Calculated properties

| Compound | Symmetry | Functional | Result |
|---|---|---|---|
| MnPt9Ga2 | P4/mmm | r2SCAN | elastic constant C11 307 GPa; elastic constant C12 201 GPa; elastic constant C13 196 GPa; elastic constant C33 310 GPa; elastic constant C44 91.7 GPa; elastic constant C66 99.2 GPa |
| NbPSe | Immm, #71 | r2SCAN | elastic constant C11 191 GPa; elastic constant C12 72.3 GPa; elastic constant C13 99.6 GPa; elastic constant C22 251 GPa; elastic constant C23 85.1 GPa; elastic constant C33 261 GPa |